formula, space group, functional, F_vib(50 K) [meV per atom], F_vib(100 K) [meV per atom], F_vib(200 K) [meV per atom], F_vib(298 K) [meV per atom], F_vib(600 K) [meV per atom], F_vib(1000 K) [meV per atom]
Sn3SeS3, P21/m, r2SCAN+rVV10, 27, 21, -4, -39, -190, -451
Zr9V4S, "Cmcm, #63", DFT (r2SCAN), 27, 23, 2, -29, -170, -417